Ba2Ga3Bi2 (C2/m) by r2SCAN+rVV10 => Ba-5d N(E<sub>F</sub>) per eV per Ba atom 0.26, Ga-4s N(E<sub>F</sub>) per eV per Ga atom 0.12, Ga-4p N(E<sub>F</sub>) per eV per Ga atom 0.23, Bi-6s N(E<sub>F</sub>) per eV per Bi atom 0.044, Bi-6p N(E<sub>F</sub>) per eV per Bi atom 0.23
La3Ni2Zn9 (Immm) by DFT (r2SCAN) => La-5d N(E<sub>F</sub>) per eV per La atom 1.16, La-4f N(E<sub>F</sub>) per eV per La atom 0.11, Ni-3d N(E<sub>F</sub>) per eV per Ni atom 0.44, Zn-3d N(E<sub>F</sub>) per eV per Zn atom 0.011
ZrNb2Mo2 (Cmcm) by DFT (r2SCAN) => Zr-4d N(E<sub>F</sub>) per eV per Zr atom 0.84, Nb-4d N(E<sub>F</sub>) per eV per Nb atom 0.82, Mo-4d N(E<sub>F</sub>) per eV per Mo atom 1.05
In<sub>3</sub>Sc<sub>7</sub> (Immm) by DFT (r2SCAN) => Sc-3d N(E<sub>F</sub>) per eV per Sc atom 0.69, In-5s N(E<sub>F</sub>) per eV per In atom 0.004, In-5p N(E<sub>F</sub>) per eV per In atom 0.15
Lu2Ni2Al (Immm) by DFT (r2SCAN) => Lu-5d N(E<sub>F</sub>) per eV per Lu atom 0.48, Lu-4f N(E<sub>F</sub>) per eV per Lu atom 0.003, Ni-3d N(E<sub>F</sub>) per eV per Ni atom 0.41, Al-3p N(E<sub>F</sub>) per eV per Al atom 0.56
AlGaCuMn (Pmmm) by DFT (r2SCAN) => Mn-3d N(E<sub>F</sub>) per eV per Mn atom 0.66, Cu-3d N(E<sub>F</sub>) per eV per Cu atom 0.091, Ga-4s N(E<sub>F</sub>) per eV per Ga atom 0.026, Ga-4p N(E<sub>F</sub>) per eV per Ga atom 0.21, Al-3p N(E<sub>F</sub>) per eV per Al atom 0.21
Fe2Ni5Si (Pbam) by DFT (r2SCAN) => Fe-3d N(E<sub>F</sub>) per eV per Fe atom 1.04, Ni-3d N(E<sub>F</sub>) per eV per Ni atom 0.67, Si-3p N(E<sub>F</sub>) per eV per Si atom 0.28
Al<sub>9</sub>Zn<sub>2</sub>Sr<sub>3</sub> (Immm) by DFT (r2SCAN) => Sr-4d N(E<sub>F</sub>) per eV per Sr atom 0.45, Zn-3d N(E<sub>F</sub>) per eV per Zn atom 0.011, Al-3p N(E<sub>F</sub>) per eV per Al atom 0.26
Y<sub>4</sub>SiS<sub>3</sub> (I4/mmm) by DFT (r2SCAN) => Y-4d N(E<sub>F</sub>) per eV per Y atom 0.50, Si-3p N(E<sub>F</sub>) per eV per Si atom 0.16, S-3p N(E<sub>F</sub>) per eV per S atom 0.059
Au<sub>2</sub>Pd<sub>3</sub>Cr (Cmmm) by DFT (r2SCAN) => Cr-3d N(E<sub>F</sub>) per eV per Cr atom 1.55, Pd-4d N(E<sub>F</sub>) per eV per Pd atom 0.72, Au-5d N(E<sub>F</sub>) per eV per Au atom 0.17
YCa<sub>5</sub>S<sub>6</sub> (C2/m) by DFT (r2SCAN) => Ca-3d N(E<sub>F</sub>) per eV per Ca atom 0.27, Y-4d N(E<sub>F</sub>) per eV per Y atom 0.73, S-3p N(E<sub>F</sub>) per eV per S atom 0.024
Mg2RhAg (P4/mmm) by DFT (r2SCAN) => Rh-4d N(E<sub>F</sub>) per eV per Rh atom 0.34, Ag-4d N(E<sub>F</sub>) per eV per Ag atom 0.038
Pd<sub>2</sub>RhY<sub>4</sub> (R-3m) by DFT (r2SCAN) => Y-4d N(E<sub>F</sub>) per eV per Y atom 0.57, Rh-4d N(E<sub>F</sub>) per eV per Rh atom 0.24, Pd-4d N(E<sub>F</sub>) per eV per Pd atom 0.14
BaCu2Sn2 (P4/nmm) by DFT (r2SCAN) => Ba-5d N(E<sub>F</sub>) per eV per Ba atom 0.49, Cu-3d N(E<sub>F</sub>) per eV per Cu atom 0.13, Sn-5s N(E<sub>F</sub>) per eV per Sn atom 0.059, Sn-5p N(E<sub>F</sub>) per eV per Sn atom 0.56
Co<sub>2</sub>NbSc<sub>2</sub> (Immm) by DFT (r2SCAN) => Sc-3d N(E<sub>F</sub>) per eV per Sc atom 0.50, Nb-4d N(E<sub>F</sub>) per eV per Nb atom 0.85, Co-3d N(E<sub>F</sub>) per eV per Co atom 0.57
Ag<sub>3</sub>Y<sub>3</sub>SbS<sub>8</sub> (R-3m) by DFT (r2SCAN) => Ag-4d N(E<sub>F</sub>) per eV per Ag atom 0.031, Y-4d N(E<sub>F</sub>) per eV per Y atom 0.13, Sb-5s N(E<sub>F</sub>) per eV per Sb atom 0.54, Sb-5p N(E<sub>F</sub>) per eV per Sb atom 0.019, S-3p N(E<sub>F</sub>) per eV per S atom 0.17
La<sub>4</sub>C<sub>2</sub>Br<sub>5</sub> (Immm) by r2SCAN+rVV10 => La-5d N(E<sub>F</sub>) per eV per La atom 0.39, La-4f N(E<sub>F</sub>) per eV per La atom 0.033, C-2p N(E<sub>F</sub>) per eV per C atom 0.016, Br-4p N(E<sub>F</sub>) per eV per Br atom 0.027
Pt<sub>4</sub>Hf<sub>3</sub>Si<sub>4</sub> (Immm) by DFT (r2SCAN) => Hf-5d N(E<sub>F</sub>) per eV per Hf atom 0.29, Pt-5d N(E<sub>F</sub>) per eV per Pt atom 0.13, Si-3p N(E<sub>F</sub>) per eV per Si atom 0.077
Mg8PdIn2 (Immm) by DFT (r2SCAN) => Pd-4d N(E<sub>F</sub>) per eV per Pd atom 0.084, In-5s N(E<sub>F</sub>) per eV per In atom 0.073, In-5p N(E<sub>F</sub>) per eV per In atom 0.63
Sn<sub>2</sub>NdLi (Cmcm) by DFT (r2SCAN) => Nd-5d N(E<sub>F</sub>) per eV per Nd atom 0.47, Sn-5s N(E<sub>F</sub>) per eV per Sn atom 0.043, Sn-5p N(E<sub>F</sub>) per eV per Sn atom 0.21
NiAu5Zn4 (P4/mmm) by DFT (r2SCAN) => Ni-3d N(E<sub>F</sub>) per eV per Ni atom 1.07, Au-5d N(E<sub>F</sub>) per eV per Au atom 0.066, Zn-3d N(E<sub>F</sub>) per eV per Zn atom 0.005
In<sub>2</sub>NiFeLa<sub>6</sub> (I4mm) by DFT (r2SCAN) => La-5d N(E<sub>F</sub>) per eV per La atom 0.81, La-4f N(E<sub>F</sub>) per eV per La atom 0.13, Fe-3d N(E<sub>F</sub>) per eV per Fe atom 0.40, Ni-3d N(E<sub>F</sub>) per eV per Ni atom 0.20, In-5s N(E<sub>F</sub>) per eV per In atom 0.012, In-5p N(E<sub>F</sub>) per eV per In atom 1.27
Ir<sub>4</sub>TiSc<sub>3</sub> (P4/mmm) by DFT (r2SCAN) => Sc-3d N(E<sub>F</sub>) per eV per Sc atom 0.20, Ti-3d N(E<sub>F</sub>) per eV per Ti atom 0.74, Ir-5d N(E<sub>F</sub>) per eV per Ir atom 0.30
PdCu2Au (I4/mmm) by DFT (r2SCAN) => Pd-4d N(E<sub>F</sub>) per eV per Pd atom 0.19, Cu-3d N(E<sub>F</sub>) per eV per Cu atom 0.12, Au-5d N(E<sub>F</sub>) per eV per Au atom 0.052